Calculated properties

crystal & symmetry & method & result \\
\hline
HfTaO$_{4}$ & P$\bar{4}$2$_{1}$m & r2SCAN & density of states within about 0.4 eV of the Fermi level 0.501 states/eV per atom \\
Al$_{2}$TeSe$_{2}$ & I4$_{1}$md & r²SCAN+rVV10 & volume 28.2 Å³/atom \\